C15 ScIr2 by r²SCAN -> per-atom electron population of the occupied Sc(3d) states 1.8, DOS-weighted average of E − EF over occupied Sc 3d states -2.61 eV, per-atom electron population of the occupied Ir(5d) states 8.0, DOS-weighted average of E − EF over occupied Ir 5d states -3.34 eV
Rh3Cu5 (space group R-3m), neutral interstitial N (N_i), Rh-rich environment, 32 atoms per supercell by PBEsol -> formation energy E_f 0.46 eV
Cu3PO4 (space group P-43m) by r²SCAN -> mean atomic volume 11.2 Å^3/atom
PdPtGe (space group P63mc), (10-10) surface plane, 14.2 Å thick film by mBEEF -> density of states within about 0.2 eV of the Fermi energy 0.380 states/eV per atom
TiCoGe (space group P-62m), biaxially strained by +3.6% in the (0001) plane by PBEsol -> mean atomic volume 13.6 Å^3/atom
Ta2Co (space group I4/mcm), +1.6% uniaxial strain along [001] by PBEsol (remark: doubtful: the average over energy may be far from the value at the Fermi level itself, and can even change the other way) -> density of states within about 0.2 eV of the Fermi energy 0.842 states/eV per atom
Ra2LaPaO6 (space group C2/m) by r2SCAN shifted to the HSE06 gap with spin–orbit coupling -> long-wavelength refractive index 1.95, high-frequency dielectric constant 3.80, n(589 nm) 1.98, zero-frequency electronic birefringence Δn(0) 0.015, refractive-index anisotropy at 589 nm 0.015, Abbe number 44
Sr7W4O19 (space group C2/m) by r2SCAN shifted to the HSE06 gap -> long-wavelength refractive index 2.09, high-frequency dielectric constant 4.35, n(589 nm) 2.14, zero-frequency electronic birefringence Δn(0) 0.064, refractive-index anisotropy at 589 nm 0.069, Abbe number 27
AgCuZnSiTe4 (space group I-4) by TASK -> computed Eg 1.57 eV
AlN–In0.0625Al0.9375N heterointerface, coherently strained to (0001)-oriented AlN by HSE06 with spin–orbit coupling -> conduction band offset of In0.0625Al0.9375N with respect to AlN -0.503 eV, computed bandgap of AlN 5.64 eV, computed bandgap of In0.0625Al0.9375N 4.97 eV
Mg2Cd3TeS4 (space group I-4m2), Li-for-Cd substitution (Li_Cd) by the study of a defect (r2SCAN+rVV10, against HSE06's band edges, with one trapped carrier's self-interaction removed) -> defect formation energy E_f (EF at midgap, most favorable chemical potentials) 0.16 eV, E_form (lowest-energy defect site, midgap EF, growth conditions favouring the defect) 0.14 eV
W3MoTe2Se6 (space group P-6m2) by r2SCAN+rVV10 -> principal EFG component Vzz at the Mo site -2.95 ×10²¹ V/m², EFG asymmetry (Mo) 0.00, Mo quadrupolar coupling constant CQ (absolute value) 1.57 MHz, highest nuclear quadrupole resonance frequency of molybdenum 0.471 MHz, principal EFG component Vzz at the Te site -19.4 ×10²¹ V/m², EFG asymmetry (Te) 0.00
Mg3SeS2 (space group Immm), F-for-Se substitution (F_Se), in the growth limit that most favours this defect by r2SCAN with HSE06 band edges (remark: further charges may be stable) -> ΔHf (EF = E_VBM + Eg/2) 0.36 eV
MgHf2In3 (space group P4/mmm), (110) surface plane, 6.6 Å thick film by r²SCAN -> work function 4.06 eV
C28H34CdN6O10 (space group P-1) by r2SCAN with spin–orbit coupling -> VB spin splitting 0.00 meV, linear-in-k valence-band spin-splitting parameter 0.00 eV Å, conduction band spin-splitting energy 0.00 meV, spin-splitting coefficient αCB 0.00 eV Å
SbSe2 (space group R-3m) by r2SCAN+rVV10 -> Sb 5s partial density of states at the Fermi level per eV per Sb atom 0.39, Sb 5p partial density of states at the Fermi level per eV per Sb atom 0.052, Se 4p partial density of states at the Fermi level per eV per Se atom 0.71
BaIrPd2In4 (space group R-3m) by r²SCAN -> elastic constant C11 144 GPa, elastic constant C12 63.5 GPa, elastic constant C13 38.3 GPa, elastic constant C33 83.1 GPa, elastic constant C44 31.3 GPa, elastic constant C14 -20.8 GPa
CuMg2Cl6 (space group C2/m) by r2SCAN+U+rVV10 -> E_f -1.66 eV/atom
Ta3Mo2CN4 (space group P3m1) by PBEsol -> mean atomic volume 10.4 Å^3/atom
K2TaSbO6 (space group Fm-3m) by r²SCAN -> computed lowest direct bandgap 3.40 eV
ThPaN3 (space group Pnma) by HSE06 -> computed lowest direct bandgap 3.20 eV, computed band-gap energy (incl. SOC) 2.97 eV, computed direct band gap with SOC 2.97 eV
MoSiP3O11 (space group R-3c) by r2SCAN+U -> vibrational free energy F_vib at T = 50 K 102 meV per atom, vibrational free energy F_vib at T = 100 K 100 meV per atom, vibrational free energy F_vib at T = 200 K 94 meV per atom, vibrational free energy F_vib at T = 298 K 81 meV per atom, vibrational free energy F_vib at T = 600 K 14 meV per atom, vibrational free energy F_vib at T = 1000 K -125 meV per atom
CoIr4Ga5 (space group P4/mmm) by r²SCAN -> principal EFG component Vzz at the Co site 0.69 ×10²¹ V/m², EFG asymmetry (Co) 0.00, Co quadrupolar coupling constant CQ (absolute value) 7.02 MHz, highest nuclear quadrupole resonance frequency of cobalt 1.50 MHz
BaAgScTe3 (space group P21/m) by r2SCAN+rVV10 -> Pugh's ratio B/G 1.99, longitudinal sound velocity vL 3.28 km s⁻¹, transverse acoustic velocity 1.80 km s⁻¹, average sound velocity 2.00 km s⁻¹, θD 190 K, minimum lattice thermal conductivity 0.39 W m⁻¹ K⁻¹